First-principles data

* CoCaSb2 (P4/nmm), at 4 GPa: MACE-MPA-0 (machine-learned potential) V/N 22.0 Å³/atom
* U2YNa3Te6 (C2/m): r2SCAN+rVV10 EFG Vzz (Y) -0.29 ×10²¹ V/m², Y quadrupolar asymmetry parameter ηQ 0.44
* Bi2MgSr (P4/nmm): r2SCAN+rVV10 formation energy per atom -0.73 eV/atom
* IrInBa4O8 (Cmmm), Ir-193 Mossbauer data: DFT-r2SCAN Ir isomer shift relative to Ir metal -0.14 mm/s
* Ca5Li2F12 (C2/m): DFT-r2SCAN energy above the convex hull 67 meV per atom, cohesive energy per atom 5.22 eV/atom, density 2.95 g cm⁻³
* Al3Au5Sr2 (Ibam): DFT-r2SCAN ε2^inter(0.5 eV) 130, ε2^inter(0.75 eV) 71, ε2^inter(1 eV) 41, ε2^inter(1.25 eV) 27, ε2^inter(1.5 eV) 23, ε2^inter(2 eV) 14
* Ba3NF3 (P2_1/m): r2SCAN+SOC valence-band spin splitting 0.00 meV, α (VB spin splitting) 0.00 eV Å, spin splitting of the conduction band 0.00 meV, conduction-band spin-splitting coefficient α 0.00 eV Å
* Al4InCuS8 (F-43m): DFT-HSE06 computed electronic band gap 1.86 eV
* Hg3O2(SO4) (P3121): r2SCAN+rVV10 shifted to the HSE06 gap refractive index for 589 nm light polarised normal to the c axis 2.11, refractive index nc at 589 nm 1.97
* melt-quenched amorphous Co0.73Zr0.15B0.12: DFT-r2SCAN (remark: a learned potential made the glass) vibrational specific heat (harmonic, T = 100 K) 0.224 kJ/(kg K), vibrational specific heat (harmonic, T = 150 K) 0.301 kJ/(kg K), vibrational specific heat (harmonic, T = 200 K) 0.343 kJ/(kg K), vibrational specific heat (harmonic, T = 250 K) 0.368 kJ/(kg K), vibrational specific heat (harmonic, T = 300 K) 0.384 kJ/(kg K), vibrational specific heat (harmonic, T = 400 K) 0.402 kJ/(kg K)
* Ga3CuAs2Te2 (P-4m2), gallium-on-copper antisite defect (Ga(Cu)): DFT-HSE06 (remark: further charges may be stable) (2+/1+) charge transition level above the VBM 0.90 eV, (2+/1+) charge transition level below the CBM 0.03 eV, (1+/0) charge transition level above the VBM 0.93 eV, (1+/0) charge transition level below the CBM 0.00 eV
* SnMg2Cs2Te4 (C2/m): r2SCAN+rVV10 shifted to the HSE06 gap computed energy difference ΔE (absorption onset minus band gap) 0.61 eV, direct absorption onset at α = 10 μm⁻¹ 2.87 eV, 589 nm absorption coefficient due to k-conserving transitions 0.097 per μm, limiting efficiency of a 0.5-micrometre-thick solar cell based on the direct absorption spectrum 11.7 %
* FrLuHgS3 (Cmcm): r2SCAN+rVV10 energy above the convex hull 19 meV per atom, density 6.87 g cm⁻³, E_form (SOC) -1.469 eV/atom
* CH2N5Rb (Pnma): r2SCAN+rVV10 computed Eg^dir 4.49 eV
* UNBr (uranium nitride bromide) (P4/nmm): r2SCAN+rVV10 B/G 1.31, P-wave velocity VP 3.29 km s⁻¹, speed of sound (transverse waves) 2.02 km s⁻¹, average elastic wave velocity vm 2.23 km s⁻¹, Debye temp. 245 K, minimal lattice thermal conductivity (k_min) 0.56 W m⁻¹ K⁻¹
* Al4CoNd (Pmma): DFT-r2SCAN a-axis plasma energy 2.0 eV, b-axis plasma energy 1.8 eV, ħω_p,c 2.1 eV